Calculated properties

1. C₁₄H₂₆CoO₆ (space group No. 2): r²SCAN+rVV10 elastic constant (C44) 6.7 GPa, elastic constant (C55) 9.7 GPa, elastic constant (C66) 11.4 GPa, elastic constant (C14) 3.4 GPa, elastic constant (C15) 0.6 GPa, elastic constant (C16) 2.2 GPa
2. Ge₃P₄ (space group No. 215): r²SCAN+rVV10 volume 20.1 Å³/atom
3. CuZnW2O8 (space group P1): r2SCAN meta-GGA shear modulus 53 GPa, Young's modulus 139 GPa
4. Cu₄WO₅ (space group No. 36): r2SCAN meta-GGA volume 13.1 Å³/atom
5. ZrTi₂ZnC (space group No. 123): r2SCAN meta-GGA (remark: metallic, and in good metals electrons carry most of the heat) bulk over shear modulus 1.42, longitudinal sound speed 7.17 km/s, transverse sound speed 4.32 km/s, mean sound speed 4.77 km/s, Debye temperature 568 K, minimum lattice thermal conductivity 1.4 W/(m K)
6. Nb2OsB2 (space group P4/mnc), (212) surface: r2SCAN meta-GGA surface energy 2.89 J/m2
7. SrCa₅O₆ (space group No. 12): DFT (PBEsol) lowest optical phonon at the zone centre (negative if imaginary) 150.9 cm⁻¹, mean electronic relative permittivity 3.864, long-wavelength refractive index (mean over directions) 1.966
8. Tl₄O₃ (space group No. 11): HSE06 + SOC undoped Seebeck coefficient (600 K) -546 μV/K, undoped Seebeck coefficient (900 K) -417 μV/K
9. LaPdPtAl (space group No. 187): r2SCAN meta-GGA states at Fermi level with spin-orbit coupling 0.48 per eV per atom
10. ThAs (space group Fm-3m): PBEsol + SOC plasma energy 5.3 eV, root mean square Fermi speed 0.63 ×10⁶ m/s, coupling weighted logarithmic mean phonon energy 13 meV, coupling weighted root mean square phonon energy 15 meV, lambda times mean square phonon energy 73 meV², phonon energy below which half of lambda lies 12 meV
11. ordered Ge₀.₂₅Si₀.₇₅ (space group No. 115), -1.5% isotropic strain within the (001) plane: PET-OMAD-S (machine-learned potential) energy relative to the unstrained cell 3.988 meV/atom, mean in-plane stress, positive in tension -2.115 GPa
12. La₂FePdGe₄ (space group No. 38), magnetic ordering: ferromagnetic: vdW-DF-C09 net magnetic moment 0.21 μB/atom